Simulation summary

DFT-r2SCAN gives AgSnTeS4 in Imma an average volume of silver atoms by Bader partitioning of 22.8 Å3, an average volume of tin atoms by Bader partitioning of 17.0 Å3, an average volume of tellurium atoms by Bader partitioning of 21.3 Å3 and an average volume of sulfur atoms by Bader partitioning of 26.8 Å3.
DFT-r2SCAN gives Sr8In2Al in Immm an average volume of strontium atoms by Bader partitioning of 27.1 Å3, an average volume of indium atoms by Bader partitioning of 73.6 Å3 and an average volume of aluminum atoms by Bader partitioning of 73.9 Å3.
DFT-r2SCAN gives the yttrium gold silicide YAuSi in P$\bar{6}$m2 an average volume of yttrium atoms by Bader partitioning of 15.5 Å3, an average volume of gold atoms by Bader partitioning of 27.7 Å3 and an average volume of silicon atoms by Bader partitioning of 19.2 Å3.
DFT-r2SCAN gives YTiP2 in R-3m an average volume of yttrium atoms by Bader partitioning of 14.4 Å3, an average volume of titanium atoms by Bader partitioning of 10.2 Å3 and an average volume of phosphorus atoms by Bader partitioning of 25.3 Å3.